Simulation summary

* As2Ba3O in No. 55: r²SCAN+rVV10 elastic stiffness constant C11 65.4 GPa, elastic stiffness constant C12 19.6 GPa, elastic stiffness constant C13 32.3 GPa, elastic stiffness constant C22 56.6 GPa, elastic stiffness constant C23 31.7 GPa, elastic stiffness constant C33 90.1 GPa
* Al4Ir3La2Ni in No. 115: DFT-r2SCAN density of states at the Fermi energy 0.57 per eV per atom